{"formula": "MgF2 (110) (P42/mnm)/CuInO2 (01-12) (R-3m) interface", "xc": "r²SCAN+rVV10", "W_sep [J/m2]": 0.535, "shortest nearest-neighbour distance across the interface [Å]": 2.21, "interfacial dipole [eV]": 0.543}
{"formula": "AlAs (110) (F-43m)/HoNiSb (110) (F-43m) interface", "xc": "r²SCAN+rVV10", "W_sep [J/m2]": 1.39, "shortest nearest-neighbour distance across the interface [Å]": 2.37, "interfacial dipole [eV]": 0.92}